Calculated properties

Formula & Space group & Theory & Cell volume (18 atoms) [Å³] \\
\hline
TiNbVO$_6$ & Pc & DFT (r2SCAN) & 195.3 \\